{"formula": "AlAuNb6", "sg": "Pm-3", "xc": "DFT (r2SCAN)", "electrons per atom (filled shells, Nb 4d)": 4.3, "band centre from the Fermi level (filled shells, Nb 4d) [eV]": -1.97, "electrons per atom (filled shells, Au 5d)": 9.3, "band centre from the Fermi level (filled shells, Au 5d) [eV]": -5.81, "electrons per atom (filled shells, Al 3p)": 2.2, "band centre from the Fermi level (filled shells, Al 3p) [eV]": -2.72}